Calculated properties

* 1T-NbTe2 (space group P-3m1), (0001) surface: r2SCAN+rVV10 work function 4.8 eV
* DyCo2Ge2 (space group I4/mmm): DFT-r2SCAN mean on site force constant (Dy) 95 N/m, mean on site force constant (Co) 171 N/m, mean on site force constant (Ge) 192 N/m
* ordered Al0.5Ga0.5As (space group P-4m2, #115): DFT-r2SCAN (remark: a coarse k-mesh leaves it low) electronic permittivity 9.5
* Ba4AsPO (space group Cmcm, #63): r2SCAN+rVV10 field gradient Vzz (O) 5.18 ×10²¹ V/m², field gradient's asymmetry (O) 0.00, quadrupole coupling size (O) 3.20 MHz, highest NQR line (O) 0.961 MHz
* UFe6Ga6 (space group Immm, #71): DFT-r2SCAN mean Bader charge (U) 1.35 e, mean Bader charge (Fe) -0.06 e, mean Bader charge (Ga) -0.16 e
* KGd2CuSe4 (space group Cmcm, #63): r2SCAN+rVV10 mean phonon frequency (K) 119 cm-1, mean phonon frequency (Gd) 105 cm-1, mean phonon frequency (Cu) 118 cm-1, mean phonon frequency (Se) 140 cm-1
* La7Sb (space group Fm-3m, #225): DFT-r2SCAN interband ε2 (0.5 eV) 169, interband ε2 (0.75 eV) 106, interband ε2 (1 eV) 63, interband ε2 (1.25 eV) 35, interband ε2 (1.5 eV) 26, interband ε2 (2 eV) 18
* RbK2GeF8 (space group P2/m, #10): DFT-r2SCAN energy above hull 17 meV/atom, cohesive energy 3.86 eV/atom, density 3.37 g/cm³
* Ca12MgZn6 (space group Im-3, #204): DFT-r2SCAN unscreened plasma energy of free electrons 2.23 eV, lowest plasmon 9.73 eV, plasmonic quality −ε1/ε2 at 633 nm 1.8, sunlight absorbed by an opaque piece 25 %, daylight through a 10 nm film 52 %, mean interband ε2 from 800 to 2500 nm 35
* Mn2Pd9Cu (space group P4/mmm, #123): DFT-r2SCAN states at the Fermi level 0.87 per eV per atom
* Rb2Ho2PaSe6 (space group C2/m, #12): r2SCAN+rVV10 net moment without 4f moments 1 μB per formula unit, magnetisation without 4f moments 0.032 T
* Zn2SiO4 phase III: DFT-r2SCAN mean longitudinal polar phonon 66 meV
* InAlPSb (space group P2_1/m, #11), +2% equibiaxial strain in (001), other strain components zero: DFT-r2SCAN mean distance to the nearest neighbour 2.598 Å, shortest distance from Al to its first shell of neighbours 2.403 Å, longest distance from Al to its first shell of neighbours 2.580 Å
* Ga5AlN2Sb4 (space group P3m1, #156): vdW-DF2 (remark: doubtful: it includes the strain energy of another functional's geometry) formation energy 0.2 eV/atom
* CaPtF6 (space group P-31c): DFT-r2SCAN elastic constant (C11) 30.9 GPa, elastic constant (C12) 12.8 GPa, elastic constant (C13) 21.2 GPa, elastic constant (C33) 55.9 GPa, elastic constant (C44) 26.2 GPa, elastic constant (C15) -8.0 GPa
* Sr3(BO3)P (space group P6_3/mmc, #194), F_O: r2SCAN with HSE06 band edges unpaired electrons (charge +1) 0.00, unpaired electrons (charge 0) 1, unpaired electrons (charge -1) 0.00
* ordered Hf0.5Zr1.5Pt (space group P4mm, #99): DFT-r2SCAN bulk modulus 149 GPa
* Cs2CuHgBr5 (space group Cmc21): r2SCAN+rVV10 energy above hull 41 meV/atom, cohesive energy 2.70 eV/atom, density 4.85 g/cm³, formation energy with spin-orbit coupling -1.156 eV/atom
* CoHfF6 (space group C2/m): r2SCAN+U+rVV10 computed least direct gap 4.05 eV, computed band gap with spin-orbit coupling 4.05 eV
* VFe2Ni (space group P4/mmm, #123): DFT-r2SCAN permittivity at 633 nm (ε1) 7.5, permittivity at 633 nm (ε2) 45
* orthorhombic ZrMo2O8: DFT-r2SCAN elastic constant (C44) 40.6 GPa, elastic constant (C55) 16.2 GPa, elastic constant (C66) 27.5 GPa
* Mg2CuAu4Sn (space group R-3m): DFT-r2SCAN nearest neighbours (Cu–Au) 2.69 Å, nearest neighbours (Mg–Au) 2.69 Å, nearest neighbours (Au–Sn) 2.90 Å
* Ca2Pd3In (space group R-3m, #166): DFT-r2SCAN elastic constant (C11) 139 GPa, elastic constant (C12) 48.7 GPa, elastic constant (C13) 64.9 GPa, elastic constant (C33) 165 GPa, elastic constant (C44) 26.0 GPa, elastic constant (C14) 10.6 GPa
* La2Pt3Zn2 (space group Cmcm, #63): DFT-r2SCAN nearest neighbours (Pt–Zn) 2.58 Å, nearest neighbours (La–Pt) 3.02 Å